Simulation summary

Crystal & Space group & Case & Functional & Remark & Result \\
\hline
BaPdS$_2$ & - & thin (110)-oriented layer, about 11 Å thick, with lead in place of the outermost barium & WC & - & electron affinity 4.14 eV \\
SrZn2As2 & P-3m1 & - & r2SCAN shifted to the HSE06 gap & - & calculated onset above band gap 0.60 eV; onset of direct absorption at 10 per μm 2.40 eV; direct absorption at 589 nm 4.1 per μm; efficiency of an ideal solar cell 0.5 μm thick by direct absorption 18.9 % \\
Ba$_3$Sr$_2$Ge$_2$N$_6$(11$\bar{1}$) & C2/c, no. 15 & - & r2SCAN & - & surface energy 0.71 J/m2 \\
AlB2-type VB$_2$ & - & - & rSCAN & - & density of states within about 0.2 eV of the Fermi level 0.387 states/eV per atom; mean Fermi velocity 5.157 10⁵ m/s \\
BiNiO(AsO4) & P-1 & (100) surface, ending in BiO over O, from the bulk band edges & HSE06 & - & surface electron affinity 2.17 eV \\
hexagonal MoTe$_2$ & - & Mo$_{i}$ defect, in the growth environment that most promotes this defect & r2SCAN+rVV10 with HSE06 band edges & - & formation energy with Fermi level in mid gap 2.88 eV \\
HfZrO4 & Pc & vacancy of O next to a vacancy of Zr, an ordered alloy & HSE06 & the host may rearrange around v_O–v_Zr(+2); a lower state of v_O–v_Zr(+2) may be missing; the host may rearrange around v_O–v_Zr(+1) & transition level above valence band (+2/+1) 1.31 eV; transition level below conduction band (+2/+1) 4.27 eV \\
B$_2$CS & I$\bar{4}$2d, no. 122 & Al$_{C}$ defect, in the growth environment that most promotes this defect & r2SCAN with HSE06 band edges & - & formation energy with Fermi level at valence band top (charge +3) 7.33 eV; formation energy with Fermi level at valence band top (charge +2) 6.78 eV; formation energy with Fermi level at valence band top (charge +1) 6.96 eV; formation energy with Fermi level at valence band top (charge 0) 7.73 eV; formation energy with Fermi level at valence band top (charge -1) 9.12 eV \\
CrV$_2$O$_5$ & C2/c, no. 15 & - & HSE06 & - & calculated band gap 1.17 eV \\
zinc-blende CdSe & F-43m & -3% biaxial strain in the (110) plane & bond-order (force field) & - & lowest optical phonon at the zone centre (negative if imaginary) 233.8 cm⁻¹ \\
CuC4H4O4·H2O & Pmn21 & - & r2SCAN+rVV10 & the magnetic order is undecided & net magnetic moment 0.06 μB/atom \\
V$_2$MoFe & Fm$\bar{3}$m, no. 225 & - & r2SCAN & - & shear modulus 102 GPa; Young's modulus 253 GPa; Poisson ratio 0.24; density 7.82 g/cm³; hydrostatic bulk modulus 165 GPa; universal anisotropy index 0.12 \\
Ag$_2$CrSe$_2$F & Pmmn, no. 59 & spin-restricted & r2SCAN & - & calculated band gap 0.00 eV \\
ordered MgNi$_2$As$_{0.5}$P$_{1.5}$ & Amm2, no. 38 & +5.4% shear, axes [100] and [001] & PBEsol & - & lowest optical phonon at the zone centre (negative if imaginary) 73.24 cm⁻¹ \\
Mg2SiO4 & Fd-3m & Al on Si's site, in the growth that favours it most & r2SCAN with HSE06 band edges & further charges may be stable & formation energy with Fermi level in mid gap 0.04 eV \\
Sr$_2$YGeSe$_5$ & Cmc2$_1$, no. 36 & - & r2SCAN+rVV10 & - & plasma frequency 2.14 eV; rms Fermi velocity 10.0 ×10⁵ m/s; resistivity times mean free path 108 ×10⁻¹⁶ Ω m²; lowest plasma frequency 0.08 eV; highest plasma frequency 3.71 eV; resistivity times mean free path along best axis 36.3 ×10⁻¹⁶ Ω m² \\
BaLaON & Pca21 & - & r2SCAN & - & largest Pockels coefficient 8.26 pm/V; largest n3r 92.3 pm/V; largest n3r over the permittivity along the field 4.36 pm/V \\
P63/mmc MoS2(0001) on P63mc BeO(0001)A & - & - & r2SCAN+rVV10 & - & work of separation 0.397 J/m²; shortest distance across 3.03 Å; interface dipole -0.0406 eV \\
BaYSn$_3$ & Cmcm, no. 63 & - & r2SCAN & - & nearest neighbours (Sn–Sn) 2.81 Å; nearest neighbours (Y–Sn) 3.09 Å; nearest neighbours (Ba–Sn) 3.63 Å \\
FrGdW$_2$O$_8$ & C2/c, no. 15 & - & r2SCAN+U & - & electrons per atom (filled shells, O 2p) 4.9; band centre from the valence band top (filled shells, O 2p) -2.12 eV \\
TlLa$_2$ScO$_6$ & P2$_1$/c, no. 14 & - & r2SCAN & - & volume 14.2 Å³/atom \\
Rb$_2$Hg$_3$S$_4$ & Ibam, no. 72 & H$_{i}$ defect & DD-RSH-CAM & - & transition level above valence band (+1/-1) 2.81 eV; transition level below conduction band (+1/-1) 0.58 eV \\
Rb$_3$Mg$_2$MnCl$_9$ & P$\bar{3}$m1, no. 164 & - & r2SCAN+U+rVV10 shifted to the HSE06 gap & - & refractive index at long wavelengths 1.71; electronic permittivity 2.92; refractive index at 589 nm 1.73; birefringence at long wavelengths 0.000; birefringence at 589 nm 0.000; Abbe number 46 \\
Zn$_5$Al$_2$S$_8$ & I$\bar{4}$m2, no. 119 & negative charge carriers (e⁻) & HSE06 with spin–orbit coupling & - & Seebeck coefficient at 900 K (doping 1e+18 per cm³) -467 μV/K; Seebeck coefficient at 900 K (doping 1e+19 per cm³) -276 μV/K; Seebeck coefficient at 900 K (doping 1e+20 per cm³) -135 μV/K \\
La$_2$PSe & P4/mmm, no. 123 & - & PET-OMat-S (machine-learned potential) & - & lowest optical phonon at the zone centre (negative if imaginary) 78.81 cm⁻¹ \\
Sc$_6$WO$_{12}$ & R$\bar{3}$, no. 148 & neutral Vac$_{W}$ defect, at the W-rich extreme & r2SCAN & - & formation energy 15.34 eV \\
Ni$_3$AgO & Pm$\bar{3}$m, no. 221 & - & r2SCAN & - & bulk modulus 156 GPa \\
SnBiAs & C2/m & - & r2SCAN+rVV10 & - & plasma frequency 4.50 eV; rms Fermi velocity 6.92 ×10⁵ m/s; resistivity times mean free path 17.5 ×10⁻¹⁶ Ω m²; lowest plasma frequency 3.97 eV; highest plasma frequency 5.05 eV; resistivity times mean free path along best axis 14.2 ×10⁻¹⁶ Ω m² \\
monazite-type SrSeO$_4$ & - & Vac$_{O}$ defect, Wyckoff position 4e at (0.41, 0.22, 0.12) & HSE06 & further charges may be stable & transition level above valence band (+2/0) 1.59 eV; transition level below conduction band (+2/0) 4.38 eV \\
Mg$_3$BeS$_4$ & R3m, no. 160 & - & r2SCAN & - & electronic permittivity by r2SCAN 4.97 \\
TlAg$_6$F$_{12}$ & R$\bar{3}$, no. 148 & - & r2SCAN & - & sizes of spin moments (with spin-orbit coupling, Ag) 0.31 μB; net spin moment (with spin-orbit coupling) 2.94 μB per formula unit \\
Zr8Co2N & C2/m & (001) surface, ending in Zr over Zr and Co & r2SCAN & - & surface energy 1.70 J/m2 \\